{"compound": "Pd8Ga2Al", "space_group": "C2/m", "method": "DFT-r2SCAN", "average QTAIM atomic volume of Pd [Å³]": 16.6, "average QTAIM atomic volume of Ga [Å³]": 11.3, "average QTAIM atomic volume of Al [Å³]": 6.9}
{"compound": "Ca2GeN", "space_group": "Cmcm", "method": "DFT-r2SCAN", "average QTAIM atomic volume of Ca [Å³]": 13.7, "average QTAIM atomic volume of Ge [Å³]": 31.4, "average QTAIM atomic volume of N [Å³]": 19.6}
{"compound": "monoclinic C17H16N2O5", "space_group": "Cc", "method": "r2SCAN+rVV10", "average QTAIM atomic volume of C [Å³]": 9.9, "average QTAIM atomic volume of H [Å³]": 6.2, "average QTAIM atomic volume of O [Å³]": 15.8, "average QTAIM atomic volume of N [Å³]": 9.2}
{"compound": "tetragonal GaRu5Ge4", "space_group": "P4/mmm", "method": "DFT-r2SCAN", "average QTAIM atomic volume of Ru [Å³]": 15.4, "average QTAIM atomic volume of Ga [Å³]": 11.1, "average QTAIM atomic volume of Ge [Å³]": 11.9}
{"compound": "tetragonal TiCuF6", "space_group": "I4/mmm", "method": "r2SCAN+U", "average QTAIM atomic volume of Cu [Å³]": 8.6, "average QTAIM atomic volume of Ti [Å³]": 6.5, "average QTAIM atomic volume of F [Å³]": 15.2}
{"compound": "monoclinic RhSbP", "space_group": "P21/c", "method": "DFT-r2SCAN", "average QTAIM atomic volume of Rh [Å³]": 16.6, "average QTAIM atomic volume of Sb [Å³]": 21.5, "average QTAIM atomic volume of P [Å³]": 17.3}
{"compound": "orthorhombic PuAgBaSe3", "space_group": "Cmcm", "method": "r2SCAN+rVV10", "average QTAIM atomic volume of Ag [Å³]": 20.3, "average QTAIM atomic volume of Ba [Å³]": 27.1, "average QTAIM atomic volume of Pu [Å³]": 21.1, "average QTAIM atomic volume of Se [Å³]": 32.0}
{"compound": "monoclinic La5Ge5Si2", "space_group": "C2/m", "method": "DFT-r2SCAN", "average QTAIM atomic volume of La [Å³]": 23.7, "average QTAIM atomic volume of Ge [Å³]": 27.8, "average QTAIM atomic volume of Si [Å³]": 21.5}
{"compound": "tetragonal PtPd4Ba2Sb3", "space_group": "P-4m2", "method": "DFT-r2SCAN", "average QTAIM atomic volume of Ba [Å³]": 25.3, "average QTAIM atomic volume of Pd [Å³]": 21.4, "average QTAIM atomic volume of Pt [Å³]": 24.0, "average QTAIM atomic volume of Sb [Å³]": 25.2}
{"compound": "orthorhombic WV2Ge6", "space_group": "C222", "method": "DFT-r2SCAN", "average QTAIM atomic volume of V [Å³]": 10.6, "average QTAIM atomic volume of W [Å³]": 16.2, "average QTAIM atomic volume of Ge [Å³]": 15.9}
{"compound": "RbAg2NbBr8", "space_group": "P-1", "method": "r2SCAN+rVV10", "average QTAIM atomic volume of Rb [Å³]": 29.7, "average QTAIM atomic volume of Ag [Å³]": 22.2, "average QTAIM atomic volume of Nb [Å³]": 12.3, "average QTAIM atomic volume of Br [Å³]": 36.0}
{"compound": "tetragonal VTl4Se4", "space_group": "I-42m", "method": "r2SCAN+rVV10", "average QTAIM atomic volume of Tl [Å³]": 34.8, "average QTAIM atomic volume of V [Å³]": 11.8, "average QTAIM atomic volume of Se [Å³]": 38.6}
{"compound": "monoclinic BiNaSi2O6", "space_group": "C2/c", "method": "DFT-r2SCAN", "average QTAIM atomic volume of Na [Å³]": 7.5, "average QTAIM atomic volume of Bi [Å³]": 18.9, "average QTAIM atomic volume of Si [Å³]": 2.8, "average QTAIM atomic volume of O [Å³]": 15.7}
{"compound": "tetragonal Sn2Ir2Ce", "space_group": "P4/nmm", "method": "DFT-r2SCAN", "average QTAIM atomic volume of Ce [Å³]": 21.4, "average QTAIM atomic volume of Ir [Å³]": 24.8, "average QTAIM atomic volume of Sn [Å³]": 18.6}
{"compound": "orthorhombic Pt5Mg", "space_group": "Cmmm", "method": "DFT-r2SCAN", "average QTAIM atomic volume of Mg [Å³]": 4.8, "average QTAIM atomic volume of Pt [Å³]": 17.3}
{"compound": "La6Ti3S14", "space_group": "P3", "method": "DFT-r2SCAN", "average QTAIM atomic volume of La [Å³]": 20.9, "average QTAIM atomic volume of Ti [Å³]": 10.2, "average QTAIM atomic volume of S [Å³]": 28.1}